{"formula": "MnTiSb2", "sg": "P-3m1", "xc": "HSE", "elastic stiffness coefficient c13 [GPa]": 48.67, "elastic stiffness coefficient c33 [GPa]": 108.7, "elastic stiffness coefficient c44 [GPa]": 64.23, "maximum local spin moment [Bohr magnetons]": 4.354, "VRH Poisson's ratio": 0.247, "vL (polycrystal) [km s⁻¹]": 4.404}
{"formula": "La2RhSe", "sg": "P4/mmm", "xc": "GGA-PBEsol", "elastic stiffness coefficient c13 [GPa]": 47.68, "elastic stiffness coefficient c33 [GPa]": 134.0, "elastic stiffness coefficient c44 [GPa]": 24.94, "VRH Poisson's ratio": 0.338, "vL (polycrystal) [km s⁻¹]": 3.891, "transverse wave speed cT in a polycrystalline solid [km s⁻¹]": 1.927}
{"formula": "Al3Fe2Ca", "sg": "P4/mmm", "xc": "HSE", "elastic stiffness coefficient c13 [GPa]": 42.41, "elastic stiffness coefficient c33 [GPa]": 133.3, "elastic stiffness coefficient c44 [GPa]": 48.44, "maximum local spin moment [Bohr magnetons]": 2.771, "VRH Poisson's ratio": 0.240, "vL (polycrystal) [km s⁻¹]": 5.971}
{"formula": "Cd6BeS7", "sg": "R3m", "xc": "GGA-PBEsol", "elastic stiffness coefficient c13 [GPa]": 47.52, "elastic stiffness coefficient c33 [GPa]": 115.4, "elastic stiffness coefficient c44 [GPa]": 16.13, "VRH Poisson's ratio": 0.381, "vL (polycrystal) [km s⁻¹]": 4.282, "transverse wave speed cT in a polycrystalline solid [km s⁻¹]": 1.878}
{"formula": "SnCo2Mn", "sg": "P4/mmm", "xc": "r²SCAN", "elastic stiffness coefficient c13 [GPa]": 115.7, "elastic stiffness coefficient c33 [GPa]": 201.5, "elastic stiffness coefficient c44 [GPa]": 126.6, "maximum local spin moment [Bohr magnetons]": 3.497, "VRH Poisson's ratio": 0.254, "vL (polycrystal) [km s⁻¹]": 5.446, "observed": "SnCo2Mn (L2_1, Fm-3m): ordered moment 3.6 μB (for Mn)"}
{"formula": "RhW", "sg": "P4/mmm", "xc": "r²SCAN", "elastic stiffness coefficient c13 [GPa]": 208.1, "elastic stiffness coefficient c33 [GPa]": 529.8, "elastic stiffness coefficient c44 [GPa]": 199.2, "VRH Poisson's ratio": 0.279, "vL (polycrystal) [km s⁻¹]": 5.750, "transverse wave speed cT in a polycrystalline solid [km s⁻¹]": 3.183}
{"formula": "Ni9Fe2Ge", "sg": "P4/mmm", "xc": "GGA-PBEsol", "elastic stiffness coefficient c13 [GPa]": 175.9, "elastic stiffness coefficient c33 [GPa]": 301.9, "elastic stiffness coefficient c44 [GPa]": 131.3, "maximum local spin moment [Bohr magnetons]": 2.886, "VRH Poisson's ratio": 0.302, "vL (polycrystal) [km s⁻¹]": 6.204}
{"formula": "Pd2Ti2GeSi", "sg": "R3m", "xc": "GGA-PBEsol", "elastic stiffness coefficient c13 [GPa]": 100.1, "elastic stiffness coefficient c33 [GPa]": 263.2, "elastic stiffness coefficient c44 [GPa]": 51.32, "VRH Poisson's ratio": 0.331, "vL (polycrystal) [km s⁻¹]": 5.849, "transverse wave speed cT in a polycrystalline solid [km s⁻¹]": 2.937}
{"formula": "RuW2N", "sg": "P-6m2", "xc": "GGA-PBEsol", "elastic stiffness coefficient c13 [GPa]": 232.4, "elastic stiffness coefficient c33 [GPa]": 697.1, "elastic stiffness coefficient c44 [GPa]": 183.5, "Drude plasma energy ħω_p averaged over directions [eV]": 4.955, "in-plane Drude plasma frequency [eV]": 5.142, "Drude plasma energy ħω_p along the c axis [eV]": 4.557}
{"formula": "LaKSSe", "sg": "R3m", "xc": "r²SCAN", "elastic stiffness coefficient c13 [GPa]": 21.41, "elastic stiffness coefficient c33 [GPa]": 52.98, "elastic stiffness coefficient c44 [GPa]": 21.79, "VRH Poisson's ratio": 0.246, "vL (polycrystal) [km s⁻¹]": 4.179, "transverse wave speed cT in a polycrystalline solid [km s⁻¹]": 2.426}
{"formula": "Mn2Rh3Ge", "sg": "P-3m1", "case": "at 6 GPa", "xc": "GGA-PBEsol", "elastic stiffness coefficient c13 [GPa]": 154.5, "elastic stiffness coefficient c33 [GPa]": 427.9, "elastic stiffness coefficient c44 [GPa]": 91.36, "maximum local spin moment [Bohr magnetons]": 3.615, "VRH Poisson's ratio": 0.315, "vL (polycrystal) [km s⁻¹]": 6.103}
{"formula": "Cu2ScO4", "sg": "I4_1/a", "case": "cell parameters taken from GdCu2O4", "xc": "GGA-PBEsol", "elastic stiffness coefficient c13 [GPa]": 53.18, "elastic stiffness coefficient c33 [GPa]": 181.0, "elastic stiffness coefficient c44 [GPa]": 34.26, "maximum local spin moment [Bohr magnetons]": 0.218, "VRH Poisson's ratio": 0.381, "vL (polycrystal) [km s⁻¹]": 5.098}